Simulation summary

At the r²SCAN+rVV10 level, Fm-3m Ar(100) on Pbca HfO2(010) shows a work of separation per unit area of 0.193 J/m2, a shortest distance across the interface of 3.19 Å and a dipole potential step across the interface of -0.614 eV. At the rVV10 level, the U-Re-Os-Al compound U<sub>4</sub>ReOsAl<sub>6</sub> [P-3m1] shows a DOS within ~0.4 eV of E<sub>F</sub> of 1.517 states/eV per atom, a spin polarisation in the vicinity of the Fermi level of 40.18 % and a highest spin magnetic moment among all atomic sites of 1.828 Bohr magnetons.